First-principles data

TM run on Pt2TeSe6 in P-31m (remark: doubtful: it relaxed to a cell whose proportions differ from the given one's by over 8%) finished: formation energy per atom = -0.20 eV/atom
r2SCAN meta-GGA run on Zr₃InC in No. 63 finished: mean Bader charge on zirconium atoms = 1.30 e, mean Bader charge on indium atoms = -1.61 e, mean Bader charge on carbon atoms = -2.30 e
r2SCAN+U run on MgV₄O₁₀(001) in No. 2, terminated by a half-occupied layer of Mg over O finished: energy of occupied surface states above the valence band maximum = 0.50 eV, direction-averaged surface stress (tensile positive) = -1.6 N/m
r2SCAN+rVV10 run on Ca2BiAs2 in P4/mbm finished: Fermi-level density of states = 0.29 per eV per atom
r2SCAN meta-GGA run on K₂Tl(HF₂)F₄ in No. 2 finished: theoretical lowest direct energy gap with spin–orbit effects = 3.81 eV
r2SCAN meta-GGA run on MgPd₉Sn₂ in No. 123 finished: shear modulus = 47.6 GPa, Young's modulus E = 130 GPa, Poisson's ratio = 0.36, density = 10.7 g/cm3, incompressibility K = 158 GPa, elastic anisotropy index Aᵁ = 1.5
r2SCAN meta-GGA run on Y10PtAl3 in P63/mmc finished: first-neighbor distance r(Y–Pt) = 2.82 Å, first-neighbor distance r(Y–Al) = 3.09 Å
r2SCAN meta-GGA run on DyMoB₄(211) in No. 55, terminated by DyMoB₄ over DyMoB₄, from the bulk band edges (remark: 4f levels left out) finished: surface ionization potential = 4.20 eV
r2SCAN meta-GGA run on BiSbGeO₅ in No. 8, +2.4% uniaxial strain along [001] (remark: without LO-TO splitting) finished: top zone-centre optical mode = 895 cm⁻¹
r2SCAN meta-GGA run on MoB in I41/amd finished: ħω_p = 5.6 eV, RMS Fermi speed = 0.63 ×10⁶ m/s, density of states at the Fermi level for both spins = 0.31 per eV per atom, λep = 0.40, transport e-ph coupling strength (λtr) = 0.42, λtr-weighted median phonon energy = 28 meV
r2SCAN+rVV10 shifted to the HSE06 gap run on Li₃TaSeS₃ in No. 160 finished: direct absorption onset at α = 1 μm⁻¹ = 4.25 eV, theoretical absorption onset energy minus bandgap = 0.29 eV, direct absorption onset at α = 10 μm⁻¹ = 4.29 eV, absorption coefficient at 589 nm from direct transitions = 0.00 per μm, ideal solar cell efficiency for a 0.5 μm thick absorber with direct absorption only = 0.0 %
r2SCAN meta-GGA run on Pd₃Sn₂Se₂ in No. 166 finished: zz component of the Se electric-field-gradient tensor in its principal axis system = 5.33 ×10²¹ V/m², ηQ(Se) = 0.00
r2SCAN meta-GGA run on Rb₂AgHgF₆ in No. 225 finished: slope of ln(magnetic moment) vs. ln(volume) = 0.96, incompressibility K = 63.1 GPa
r2SCAN meta-GGA run on NiCuIn₄ in No. 140 finished: first-neighbor distance r(Ni–In) = 2.70 Å, first-neighbor distance r(Cu–In) = 2.77 Å
r2SCAN meta-GGA run on NiCu₆Au₅ in No. 65 finished: N(EF) including spin-orbit coupling = 0.27 per eV per atom
r2SCAN meta-GGA run on Ba₄Nb₂WO₁₂ in No. 160, at 300 K finished: median MFP of heat-carrying phonons = 15 nm, median phonon group velocity (heat-carrying modes) = 2.6 km/s, median phonon lifetime (heat-carrying modes) = 4.7 ps